DFT results

r²SCAN run on AmCm(PO₄)₂ [I4̄m2] finished: formation energy relative to the convex hull = 20 meV per atom, energy of cohesion = 6.02 eV per atom, ρ = 7.22 g/cm3, total magnetic moment = 1 μB per formula unit, heat of formation with spin-orbit effects included = -3.059 eV per atom
r²SCAN+rVV10 run on C₁₆H₁₆N₂ [P2₁/c] finished: formation energy relative to the convex hull = 189 meV per atom, energy of cohesion = 5.00 eV per atom, ρ = 1.24 g/cm3
r²SCAN+rVV10 run on CeS₂I₂ [P1̄] finished: formation energy relative to the convex hull = 12 meV per atom, energy of cohesion = 3.97 eV per atom, ρ = 4.46 g/cm3, heat of formation with spin-orbit effects included = -1.291 eV per atom
r²SCAN run on Si₂(CN₂)N₂ [Aea2] finished: formation energy relative to the convex hull = 85 meV per atom, energy of cohesion = 5.93 eV per atom, ρ = 2.23 g/cm3
r²SCAN run on Rb₃Nd(BO₃)₂ [P3̄m1] (remark: 4f levels left out) finished: formation energy relative to the convex hull = 0.0 meV per atom, ρ = 4.25 g/cm3
r²SCAN run on Na₂CaNbF₈ [I4̄m2] finished: formation energy relative to the convex hull = 34 meV per atom, energy of cohesion = 4.91 eV per atom, ρ = 3.73 g/cm3
r²SCAN+U run on Rb₃Cu₂ZnF₉ [C2] finished: formation energy relative to the convex hull = 14 meV per atom, ρ = 4.92 g/cm3
r²SCAN+rVV10 run on C₁₆H₁₂N₄S₂ [P1̄] finished: formation energy relative to the convex hull = 179 meV per atom, energy of cohesion = 5.21 eV per atom, ρ = 1.53 g/cm3